Calculated properties

With r2SCAN+rVV10, we obtain for the (001) surface of Ag2Ti2P2S11 [Pnma] (ending in 2 S over 2 Ag) an occupied surface-state energy relative to the VBM of 0.19 eV and a directionally averaged tensile surface stress of -0.7 N/m.

Calculations on a CaLa2TiO6(010) slab [P2_1/c, #14] (outermost layer O, subsurface O and LaO) with DFT (r2SCAN) yield an occupied surface-state energy relative to the VBM of 0.37 eV and a directionally averaged tensile surface stress of 0.8 N/m.

Calculations on a BaNbF7(10-1) slab [P2_1/m, #11] (outermost layer F, subsurface 2 F) with DFT (r2SCAN) yield an occupied surface-state energy relative to the VBM of 0.42 eV and a directionally averaged tensile surface stress of 0.3 N/m.

With r2SCAN+rVV10, we obtain for a Rb2PtS2(010) slab [Immm, #71] (outermost layer S, subsurface Rb2Pt) an occupied surface-state energy relative to the VBM of 0.70 eV and a directionally averaged tensile surface stress of -0.3 N/m.

With DFT (r2SCAN), we obtain for a Ba(NO3)Cl(001) slab [Pnma, #62] (outermost layer O, subsurface N) an occupied surface-state energy relative to the VBM of 0.17 eV and a directionally averaged tensile surface stress of 0.6 N/m.

Calculations on a 6H-Ba3NiRu2O9(10-10) slab (outermost layer a half layer of Ba2Ni2, subsurface O) with r2SCAN+U yield an occupied surface-state energy relative to the VBM of 0.30 eV, a depth of empty surface states below the conduction band minimum of 0.11 eV and a directionally averaged tensile surface stress of -0.1 N/m.

With DFT (r2SCAN), we obtain for a (100) slab of yttrium metaborate (YB3O6) [Ibam, #72] (outermost layer 2 O, subsurface B) an occupied surface-state energy relative to the VBM of 0.42 eV, a depth of empty surface states below the conduction band minimum of 0.25 eV and a directionally averaged tensile surface stress of 3.8 N/m.

With r2SCAN+U, we obtain for a ReO3-type iron(III) fluoride(111) slab [Pm-3m, #221] (outermost layer a half layer of F, subsurface Fe) an occupied surface-state energy relative to the VBM of 1.78 eV and a directionally averaged tensile surface stress of 0.2 N/m.

With DFT (r2SCAN), we obtain for a dolomite calcium magnesium carbonate(0001) slab (outermost layer a half layer of Mg, subsurface CO3) an occupied surface-state energy relative to the VBM of 0.49 eV, a depth of empty surface states below the conduction band minimum of 0.29 eV and a directionally averaged tensile surface stress of 0.2 N/m.

Calculations on a TaVO5(101) slab [P4/n, #85] (outermost layer O, subsurface a half layer of O and O) with DFT (r2SCAN) yield an occupied surface-state energy relative to the VBM of 0.14 eV and a directionally averaged tensile surface stress of 1.3 N/m.

With r2SCAN+U, we obtain for a CaNiP2O7(101) slab [P-1, #2] (outermost layer 2 O, subsurface Ni) an occupied surface-state energy relative to the VBM of 0.49 eV, a depth of empty surface states below the conduction band minimum of 0.47 eV and a directionally averaged tensile surface stress of 1.4 N/m.

Calculations on a MgGe2O5(001) slab [P-1, #2] (outermost layer a half layer of GeO2, subsurface O) with DFT (r2SCAN) yield an occupied surface-state energy relative to the VBM of 0.36 eV, a depth of empty surface states below the conduction band minimum of 0.36 eV and a directionally averaged tensile surface stress of 2.1 N/m.

Calculations on a NaYGeO4(110) slab [Pnma, #62] (outermost layer 2 O, subsurface GeO2) with DFT (r2SCAN) yield an occupied surface-state energy relative to the VBM of 1.66 eV, a depth of empty surface states below the conduction band minimum of 0.60 eV and a directionally averaged tensile surface stress of -0.5 N/m.

With DFT (r2SCAN), we obtain for the (010) surface of Mg2CdO3 [Cc] (ending in MgCdO over O) an occupied surface-state energy relative to the VBM of 0.27 eV and a directionally averaged tensile surface stress of -0.7 N/m.

Calculations on the (31-1) surface of Ni2Mn3O8 [C2/m] (ending in O over MnO2) with r2SCAN+U yield an occupied surface-state energy relative to the VBM of 0.34 eV, a depth of empty surface states below the conduction band minimum of 0.29 eV and a directionally averaged tensile surface stress of 0.7 N/m.

Calculations on an Y2MnSe4(111) slab [Fd-3m, #227] (outermost layer a half layer of Y, subsurface Mn) with r2SCAN+rVV10 yield an occupied surface-state energy relative to the VBM of 0.45 eV and a directionally averaged tensile surface stress of 0.2 N/m.

With DFT (r2SCAN), we obtain for a Nd3CuGeS7(11-20) slab [P6_3, #173] (outermost layer a half layer of Cu2Ge2S2, subsurface 2 S) (remark: 4f levels left out) an occupied surface-state energy relative to the VBM of 0.26 eV and a directionally averaged tensile surface stress of 1.4 N/m.

Calculations on a BeAl2SiN4(102) slab [I-42m, #121] (outermost layer BeAl2SiN4, subsurface BeAl2SiN4) with DFT (r2SCAN) yield an occupied surface-state energy relative to the VBM of 1.24 eV, a depth of empty surface states below the conduction band minimum of 0.25 eV and a directionally averaged tensile surface stress of -0.6 N/m.

Calculations on a (10-10) slab of barium platinate (BaPtO3) [P6_3mc, #186] (outermost layer Ba, subsurface O) with DFT (r2SCAN) yield an occupied surface-state energy relative to the VBM of 0.17 eV and a directionally averaged tensile surface stress of 0.8 N/m.

Calculations on a SrNi(CN)4·5H2O(010) slab [C2/m, #12] (outermost layer 2 H, subsurface 2 H and 2 N) with r2SCAN+rVV10 yield an occupied surface-state energy relative to the VBM of 0.28 eV and a directionally averaged tensile surface stress of 0.7 N/m.

With DFT (r2SCAN), we obtain for a Zn2Ge3O8(100) slab [P4_332, #212] (outermost layer a half layer of Zn, subsurface Ge3O8, 2 Zn, Ge3O8, 2 Zn, Ge3O8 and 2 Zn) an occupied surface-state energy relative to the VBM of 0.73 eV and a directionally averaged tensile surface stress of 0.9 N/m.

With DFT (r2SCAN), we obtain for a Ca5As4P4(110) slab [C2/m, #12] (outermost layer a half layer of Ca, subsurface As) an occupied surface-state energy relative to the VBM of 0.31 eV and a directionally averaged tensile surface stress of 0.1 N/m.

With r2SCAN+U+rVV10, we obtain for the (01-15) surface of Ni2Ge(BO3)2 [R-3] (ending in O over NiBO2) an occupied surface-state energy relative to the VBM of 0.28 eV, a depth of empty surface states below the conduction band minimum of 0.81 eV and a directionally averaged tensile surface stress of -0.3 N/m.

Calculations on a post-perovskite ferric oxide(001) slab [Cmcm, #63] (outermost layer a half layer of FeO, subsurface O) with r2SCAN+U yield an occupied surface-state energy relative to the VBM of 0.46 eV and a directionally averaged tensile surface stress of -2.9 N/m.